Computed values

Calculations on Pt2Ni3Pb4 (P3m1) ((0001) biaxial strain, ε = -0.75%) with HSE06 yield a mean density of states in a window of roughly ±0.2 eV centred on E_F of 0.370 states/eV per atom, an elastic strain energy of 1.482 meV/atom and a direction-averaged in-plane stress σ_ip (positive for tension) of -1.679 GPa.
With PBEsol, we obtain for Nb4RuAlC2 (P-6m2) a mean density of states in a window of roughly ±0.2 eV centred on E_F of 0.482 states/eV per atom, a Hill-averaged shear modulus G_H of 107.8 GPa, a Hill Young's modulus E_H of 277.8 GPa, an elastic stiffness constant C11 of 369.9 GPa, an elastic stiffness constant C12 of 155.0 GPa and an elastic stiffness constant C13 of 135.3 GPa.
Calculations on K2AlF6 (P-3m1) (at 10 GPa) with LAK yield a mean density of states in a window of roughly ±0.2 eV centred on E_F of 1.275 states/eV per atom.
Calculations on B20 nickel monosilicide with WC yield a mean density of states in a window of roughly ±0.2 eV centred on E_F of 0.341 states/eV per atom.
With PBEsol, we obtain for CaPd3Au2 (P6/mmm) a mean density of states in a window of roughly ±0.2 eV centred on E_F of 0.498 states/eV per atom, a Hill-averaged shear modulus G_H of 52.70 GPa, a Hill Young's modulus E_H of 139.3 GPa, an elastic stiffness constant C11 of 188.4 GPa, an elastic stiffness constant C12 of 92.18 GPa and an elastic stiffness constant C13 of 87.98 GPa.
With HSE06, we obtain for Ba2AuCu (Amm2) a mean density of states in a window of roughly ±0.2 eV centred on E_F of 0.627 states/eV per atom and a mean magnitude of the group velocity on the Fermi surface of 4.700 10⁵ m/s.
Calculations on Sn6SiGe3 (Imm2) (2 GPa) with r2SCAN+SOC yield a mean density of states in a window of roughly ±0.2 eV centred on E_F of 0.062 states/eV per atom.
With HSE06, we obtain for La2TiNbGe2 (P-4m2) ((001) biaxial strain, ε = +2%) a mean density of states in a window of roughly ±0.2 eV centred on E_F of 0.576 states/eV per atom, an elastic strain energy of 9.578 meV/atom and a direction-averaged in-plane stress σ_ip (positive for tension) of 3.062 GPa.